Computed values

crystal	symmetry	system	method	lowest optical phonon at the zone centre (negative if imaginary) [cm⁻¹]
InPdBa	P2_13, no. 198	-	PET-OMat-S (machine-learned potential)	33.42
HgZn3SSe3	Pm, no. 6	-	PET-OMAD-S (machine-learned potential)	23.79
Al2In3N4As	R3m, no. 160	(10-10) plane strained biaxially by -2%	r²SCAN	42.06
ZrAs2O6F2	P-3m1, no. 164	at 4 gigapascals	HSE06+D3	38.58